Calculated properties

Calculations on CoPt2Cu2 [P-3m1] with PBEsol yield a volume of the conventional unit cell of 64.69 Å³, a number of formula units Z of 1 and a volume per atom of 12.94 Å³.

Calculations on MnFeCo<sub>6</sub> [P4/mmm, #123] with PBEsol yield a volume of the conventional unit cell of 82.04 Å³ and a number of formula units Z of 1.

Calculations on 2H delafossite copper gallium oxide with PBEsol yield a volume of the conventional unit cell (Z = 2) of 87.54 Å³.

Calculations on AuNi<sub>2</sub>SbO<sub>4</sub> [P2/m, #10] with PBEsol yield a volume of the conventional unit cell (Z = 1) of 100.1 Å³.

With r²SCAN, we obtain for Sr<sub>6</sub>Sn<sub>2</sub>NH [Fm-3m, #225] a volume of the conventional unit cell (Z = 4) of 1151 Å³ and a volume per atom of 28.78 Å³.

With PBE, we obtain for niobium gallium carbide MAX phase [P6<sub>3</sub>/mmc, #194] a volume of the conventional unit cell of 116.3 Å³ and a number of atoms in the cell of 8.

Calculations on Ca2CdO3 [Immm] with optB88-vdW yield a volume of the conventional unit cell of 163.5 Å³ and a number of atoms in the cell of 12.

Calculations on HfIr<sub>6</sub>InB [F-43m, #216] with PBEsol yield a volume of the conventional unit cell (Z = 4) of 516.6 Å³.